Calculated properties

C6H7ClINO4 (P-1) by r2SCAN+rVV10 → unit-cell volume 449.6 Å³, number of atoms in the cell 40
Cs3FeO3 (No. 14) by PBE+U → unit-cell volume (Z = 4) 702.8 Å³
HfRu3B (No. 221) by rev-vdW-DF2 → unit-cell volume (Z = 1) 68.66 Å³
BaCaF4 (No. 63) by r2SCAN → unit-cell volume 447.7 Å³, number of formula units Z 4, volume per atom 18.65 Å³
NaLiSe (R-3m) by PBEsol+D3 → unit-cell volume (hexagonal axes, 18 atoms) 354.8 Å³
InBiS2 (C2/m) by r2SCAN → unit-cell volume 415.5 Å³, number of formula units Z 4
strontium gallogermanate (No. 150) by r2SCAN → unit-cell volume 298.8 Å³, number of formula units Z 1
SnTa2Se4 (No. 166) by r2SCAN+rVV10 → unit-cell volume (hexagonal axes) 478.6 Å³, number of formula units Z 3, volume per atom 22.79 Å³
C7H6CdN4S2 (No. 14) by r2SCAN+rVV10 → unit-cell volume (80 atoms) 1012 Å³
Rb4HIBr2 (No. 10) by PBEsol → unit-cell volume 320.3 Å³, number of formula units Z 1
Sn3GeO8 (No. 71) by r2SCAN0 → unit-cell volume 266.1 Å³, number of formula units Z 2
PtWCl6 (No. 2) by r2SCAN+rVV10 → unit-cell volume (160 atoms) 3746 Å³
HfTiAuCu (No. 99) by PBEsol → unit-cell volume (4 atoms) 65.41 Å³, volume per atom 16.35 Å³
Hf2NbC3 (No. 194) by r2SCAN → unit-cell volume 147.2 Å³, number of formula units Z 2
WPd3Cu2 (No. 123) by PBEsol → unit-cell volume (6 atoms) 81.72 Å³
Sr3HfTi2O9 (No. 123) by MACE-MPA-0 (machine-learned potential) → unit-cell volume (15 atoms) 194.2 Å³
C11b tungsten silicide by PBEsol → unit-cell volume (6 atoms) 80.47 Å³
AgNiAsI (No. 160) by PBE → unit-cell volume (hexagonal axes) 268.7 Å³, number of formula units Z 3, volume per atom 22.39 Å³
Ta4MoSi3C8 (No. 156) by r2SCAN → unit-cell volume 201.4 Å³, number of atoms in the cell 16, volume per atom 12.59 Å³
HfNi5 (F-43m) by HSE06 → unit-cell volume (24 atoms) 296.4 Å³
boron monoselenide (No. 164) by HSE06 → unit-cell volume 75.20 Å³, number of atoms in the cell 4
LiPbAlAs2 (No. 47) by PBEsol → unit-cell volume (Z = 1) 128.6 Å³, volume per atom 25.72 Å³
W2SeTe3 (No. 164) by rev-vdW-DF2 → unit-cell volume 290.2 Å³, number of formula units Z 2
LiAgCu2O2 (No. 72) by r2SCAN → unit-cell volume 289.4 Å³, number of atoms in the cell 24, volume per atom 12.06 Å³
silicon dioxide (No. 87) by r2SCAN → unit-cell volume 225.5 Å³, number of formula units Z 8
MgPb4S2Se3 (R3m) by PET-OMat-S (machine-learned potential) → unit-cell volume (hexagonal axes) 807.2 Å³, number of atoms in the cell 30
K9TiFe2F18 (No. 164) by PBE+U → unit-cell volume (Z = 1) 578.1 Å³
holmium digallide (No. 227) by MACE-MPA-0 (machine-learned potential) → unit-cell volume (Z = 8) 468.1 Å³, volume per atom 19.50 Å³
LiNi6P4 (No. 187) by PBE → unit-cell volume 130.5 Å³, number of formula units Z 1
CaNi2In2 (P4/nmm) by r2SCAN → unit-cell volume (10 atoms) 199.5 Å³
BaSrInF7 (No. 62) by r2SCAN → unit-cell volume 596.4 Å³, number of formula units Z 4
PdAu (No. 44) by EAM (force field) → unit-cell volume (Z = 8) 253.4 Å³